cubic GaN(111)A/wurtz-stannite AgCd2GaS4(110) heterointerface by r2SCAN+rVV10 with HSE06 band edges → valence band offset ΔEv (positive if lower in AgCd2GaS4) -0.0268 eV, conduction band offset ΔEc (positive if lower in AgCd2GaS4) 0.751 eV